Computed values

Compound	Symmetry	System	Theory	Remark	Result	measured
KGe2Cl6	C2/m, No. 12	-	r2SCAN+rVV10	-	orbital-resolved DOS at E_F for Ge 4s (eV⁻¹ per Ge atom) 0.16; orbital-resolved DOS at E_F for Ge 4p (eV⁻¹ per Ge atom) 0.076; orbital-resolved DOS at E_F for Cl 3p (eV⁻¹ per Cl atom) 0.077	-
Fe2P2O7	C2/m, No. 12	-	PBEsol+DMFT	-	long-time d-shell moment in the paramagnet (maximum over sites) 3.868 μB; maximum instantaneous local moment of a d shell 3.885 μB	-
Ag2Au3Zn8	C2/m, No. 12	-	r2SCAN	-	plasma frequency 6.86 eV; √⟨v_F²⟩ 11.2 ×10⁵ m/s; electrical resistivity times electron MFP 12.5 ×10⁻¹⁶ Ω m²; smallest intraband plasma frequency 5.77 eV; highest plasma frequency ω_p in any direction 7.78 eV; figure of merit ρλ along the optimal transport axis 9.76 ×10⁻¹⁶ Ω m²	-
Nd2Fe3CoSi4	C222	-	r2SCAN	-	mass per unit volume 6.45 g/cm^3; E_compound − E_competing phases 22 meV atom⁻¹; total DOS at the Fermi energy 0.48 per eV per atom	-
Ba2BiPO6	Fm-3m, No. 225	-	PBEsol	-	mass per unit volume 7.574 g/cm^3; mean nearest-neighbour distance 2.031 Å; unit-cell edge length a 8.121 Å; average distance from the P site to its 6 nearest neighbors 1.747 Å	-
Er(10-11)/CaO(100) interface	-	-	r2SCAN+rVV10	-	minimum interfacial distance 2.29 Å; interface dipole potential 3.00 eV	-
rock salt NaBr	Fm-3m, No. 225	-	r2SCAN+D3	-	P-wave velocity 3.63 km s⁻¹; shear wave velocity 2.10 km s⁻¹; Θ_D 233 K	longitudinal speed of sound 3.33 km/s (NaCl structure, polycrystal, derived from elastic constants and density, VRH average), transverse speed of sound 1.928 km/s (rock salt, 298 K, Hill average of single-crystal elastic constants, ultrasonic pulse), Debye temperature 225 K (cubic, single crystal)
HgZnSe (Hg content 43.75%)/Cd0.875Mg0.125S0.8125Te0.1875 interface on InP(001)	-	-	HSE06 with spin–orbit coupling	-	conduction band discontinuity ΔE_c (positive if higher in the second layer) 0.445 eV; valence band discontinuity ΔE_v (positive if higher in the first layer) 0.335 eV; calculated energy gap of the first layer 0.986 eV; calculated energy gap of the second layer 1.766 eV	-
CaGa2Al2	P4/nmm, No. 129	(1 0 0) facet, 6.4 Å thin film	r2SCAN+rVV10	doubtful: it includes the strain energy of another functional's geometry	surface formation energy 1.01 J m⁻²	-
CuMg2V2O8	P21/c, No. 14	-	r2SCAN	-	energy above hull (E_hull) 23 meV atom⁻¹; energy of cohesion 5.48 eV per atom; mass per unit volume 3.97 g/cm^3	-
Li2NiP2	P4/mbm, No. 127	-	r2SCAN	-	DOS(E_F) 0.29 per eV per atom	-
YPbSnGe	Cmcm	(010) surface	LDA	-	surface formation energy 0.47 J m⁻²	-